Simulation summary

r2SCAN+rVV10 run on SiSCl (space group P-1, no. 2) finished: mean electron effective mass = 0.66 electron masses
r2SCAN+rVV10 run on C4H12N6O3 (space group P-1, no. 2) finished: elastic constant (C24) = 4.6 GPa, elastic constant (C25) = -0.5 GPa, elastic constant (C26) = -0.4 GPa, elastic constant (C34) = 0.0 GPa, elastic constant (C35) = 4.1 GPa, elastic constant (C36) = 1.4 GPa
DFT-r2SCAN run on GaCaSb2 (space group C2/m, no. 12) finished: formation energy = -0.62 eV per atom
r2SCAN+rVV10 run on Sc2S3(111)/BaS(100) stack finished: work of separation = 0.475 J/m², shortest distance across = 2.50 Å, interface dipole = 1.67 eV
DFT-r2SCAN run on CaY2Al (space group P4/mmm) finished: reflectance (450 nm) = 49 %, reflectance (550 nm) = 54 %, reflectance (633 nm) = 58 %, reflectance (650 nm) = 59 %
r2SCAN with HSE06 band edges run on Sc2(CN2)3 (scandium carbodiimide) (space group R-3c, no. 167), Sc vacancy finished: emission width at 300 K (electron capture at charge -2) = 0.64 eV
DFT-r2SCAN run on a-Sn0.1As0.24Se0.66 (remark: a learned potential made the glass) finished: static dielectric constant = 11.573
DFT-r2SCAN run on W0.61Al0.26Ti0.13 metallic glass (remark: a learned potential made the glass) finished: density = 12.965 g/cm³, mean coordination = 12.628, mean bond length = 2.848 Å, formation energy = 0.162 eV/atom
mBEEF run on Sn2GeSi (space group Pmm2, no. 25), at 2 GPa finished: volume = 26.9 Å³ per atom
DFT-r2SCAN run on Co2ScB6 (space group Immm, no. 71) finished: formation energy = -0.42 eV per atom
DFT-r2SCAN run on a-Hf–Si–O (16.7 at.% Hf, 16.7 at.% Si and 66.7 at.% O), F interstitial defect, mean over sites, Fermi level at the valence band's top, against F2 molecules (remark: the same calculation in HSE06 failed its lab check; a learned potential made the glass) finished: formation energy (charge 0) = -1.07 eV, formation energy (charge -1) = -0.82 eV
HSE06 with spin–orbit coupling run on K2NiF4-type rubidium tetrachlorocadmate, mobile electrons finished: highest power factor over relaxation time (300 K) = 3.1 ×10¹⁰ W/(m K² s), highest power factor over relaxation time (600 K) = 9.4 ×10¹⁰ W/(m K² s), highest power factor over relaxation time (900 K) = 17 ×10¹⁰ W/(m K² s)
HSE06+D3 run on C4H6O2 (space group Fdd2, no. 43), at 8 GPa finished: calculated band gap = 6.00 eV
DFT-r2SCAN run on Y2Zn3Ga5 (space group Ibam) finished: states at the Fermi level = 0.24 per eV per atom
DFT-r2SCAN run on GaRu5Sc6 (space group Immm, no. 71) finished: elastic constant (C44) = 59.2 GPa, elastic constant (C55) = 76.5 GPa, elastic constant (C66) = 59.3 GPa
DFT-r2SCAN run on NdP5 (space group P21/m) (remark: 4f levels left out) finished: energy above hull = 0.0 meV/atom, density = 3.83 g/cm³
DFT-r2SCAN run on YbPdC2O6 (space group P-1, no. 2) finished: spin polarisation at Fermi level = -100 %
r2SCAN+rVV10 run on GeB2F8 (space group C2, no. 5) finished: spontaneous polarisation = 31.8 μC/cm², switching barrier upper bound = 38.7 meV/atom, polar well depth upper bound = 38.7 meV/atom, ideal switching field upper bound = 27.1 MV/cm, non-polar reference's energy above the crystal = 38.7 meV/atom
DFT-r2SCAN run on SrLaON (space group R3m) finished: electronic permittivity = 5.40, ionic permittivity = 33.7, refractive index = 2.32, birefringence = 0.182, reflectance below the gap = 0.159, electronic polarisability = 10.3 Å³ per formula unit
DFT-HSE06 run on Ni4CoFeTa2 (space group Cmmm, no. 65) (remark: doubtful: the cell isn't fully relaxed) finished: net magnetic moment = 0.56 μB per atom
PBEsol+DMFT at 600 K with a fixed double counting run on RuLu2B6 (space group Pbam, no. 55) finished: magnetic ions' share of the states at the poorer edge of the gap by DMFT, taken as 0 if there is no gap or a wide band sets it = 0.00 %
r2SCAN+SOC run on Mg14GaSn (space group P-6m2), neutral N interstitial, 32-atom cell, from the pure elements (remark: doubtful: it includes the strain energy of another functional's geometry) finished: formation energy = -1.67 eV
DFT-r2SCAN run on Ga2NiYCaSi (space group I-4m2, no. 119) finished: shear modulus = 48 GPa, Young's modulus = 119 GPa
DFT-r2SCAN run on Sr2TlIO6 (space group R3, no. 146) finished: volume = 17.1 Å³ per atom
DFT-r2SCAN run on BaGeO2S (space group Cmcm, no. 63) finished: gap slope with pressure = 57.0 meV/GPa, calculated gap slope with log volume = -2.85 eV, calculated least direct gap slope with log volume = -2.85 eV, hydrostatic bulk modulus = 50.1 GPa
DFT-r2SCAN run on Sc6Ga2Al (space group Immm) finished: nearest neighbours (Ga–Ga) = 2.45 Å, nearest neighbours (Sc–Ga) = 2.66 Å, nearest neighbours (Sc–Al) = 2.95 Å
DFT-r2SCAN run on ZnGdAsO (space group P4/nmm, no. 129), at 300 K finished: lattice thermal conductivity (a) = 7.7 W/(m K), lattice thermal conductivity (b) = 7.7 W/(m K), lattice thermal conductivity (c) = 2.8 W/(m K)
r2SCAN+rVV10 run on Cs2H2Cl3F (space group Fmm2, no. 42) finished: electron mass (along b) = 0.46 m_e, electron mass (along a) = 0.49 m_e, electron mass (along c) = 0.52 m_e
CCSD(T) embedded in RPA+ run on Si2N2O (disilicon dinitride oxide), Co_{i} migration, orthorhombic, charge state +1, unpaired electrons: 2 (remark: The program warned of embedding_open_shell_cut; this method missed its lab check) finished: migration barrier (along [0 0 1]) = 0.39 eV
PBEsol with spin–orbit coupling run on breithauptite (NiSb) (space group P63/mmc) finished: highest phonon energy = 34 meV
HSE06 with spin–orbit coupling run on Ag2Y2Te3Se (space group Cm, no. 8) finished: undoped conductivity over relaxation time (600 K) = 2.6e-05 ×10¹⁸ per Ω m s, undoped conductivity over relaxation time (900 K) = 0.0025 ×10¹⁸ per Ω m s
r2SCAN+U run on NiMgO3(0001) slab (space group R-3, no. 148), top layer Mg, then 3 O, from the bulk band edges finished: surface ionization energy = 8.39 eV